DFT results

Within DFT (PBE), vacancy-ordered double perovskite Cs2PdCl6 is found to have a magnetic moment of 0.00 μB per formula unit.

CsSr2V3O10 (P4/mmm) was studied in PBE+U, where its magnetic moment equals 0.00 μB per formula unit.

Mn3Fe9O16 (P2) was studied in r2SCAN+U, where its magnetic moment equals 19.00 μB per formula unit.

Ca2Hf3Ge4 (Pnma) was studied in DFT (r2SCAN), where its magnetic moment equals 0.00 μB per formula unit.

CoRh (P4/mmm) was studied in DFT (PBE), where its magnetic moment equals 1.90 μB per formula unit.

Li3Mn3TiO8 (P-1) was studied in r2SCAN+U, where its magnetic moment equals 4.00 μB per formula unit.

Within optB86b-vdW, RhAu (Fddd) (remark: another spin order may be lower) is found to have a magnetic moment of 0.77 μB per formula unit.

Within DFT (r2SCAN), Fe3Au2 (P4/mmm) (remark: another spin order may be lower) is found to have a magnetic moment of 9.26 μB per formula unit.